PET-OMat-S (machine-learned potential) predicts that rhombohedral Ta$_{3}$MoO$_{6}$ (space group No. 146) has a volume of the unit cell (hexagonal axes, Z = 3) of 349.9 Å³.
MACE-MPA-0 (machine-learned potential) gives tetragonal Ti$_{2}$CuGe (space group No. 123) a unit-cell volume of 58.86 Å³ and a number of atoms in the cell of 4.
hybrid DFT (HSE06) gives trigonal Ni$_{5}$AuIn$_{9}$ (space group No. 157) a unit cell volume (15 atoms) of 274.9 Å³.
PET-OMat-S (machine-learned potential) gives monoclinic LaAuAl$_{2}$ (space group No. 12) a volume of the conventional unit cell (8 atoms) of 181.3 Å³.
SevenNet-0 (machine-learned potential) gives tetragonal CaCoNiSi$_{2}$ (space group No. 119) a volume of the conventional unit cell (Z = 2) of 151.6 Å³.
hybrid DFT (HSE06) gives tetragonal CdGa$_{2}$PbAs$_{4}$ (space group No. 121) a volume of the conventional unit cell of 416.9 Å³, a number of atoms in the cell of 16 and a volume per atom of 26.06 Å³.
hybrid DFT (HSE06) gives wurtzite-stannite Cu$_{2}$CdGeS$_{4}$ (space group No. 31) a conventional cell volume (Z = 2) of 322.4 Å³.
MACE-MPA-0 (machine-learned potential) predicts that rhombohedral PtAg$_{3}$ (space group No. 166) has a conventional cell volume (hexagonal axes, 12 atoms) of 205.0 Å³.
PET-OMat-S (machine-learned potential) gives CoNiGeSi (space group P21) a unit cell volume of 95.39 Å³ and a number of formula units Z of 2.
SevenNet-0 (machine-learned potential) gives orthorhombic NdTeF (space group No. 67) a cell volume (12 atoms) of 272.2 Å³ and a volume per atom of 22.68 Å³.
DFT (r2SCAN) gives Pd5SnSb (space group P4/mmm) a volume of the conventional unit cell (Z = 1) of 121.5 Å³.
DFT-PBEsol predicts that orthorhombic Ru$_{3}$OsAl$_{8}$ (space group No. 71) has a unit cell volume of 329.0 Å³ and a number of atoms in the cell of 24.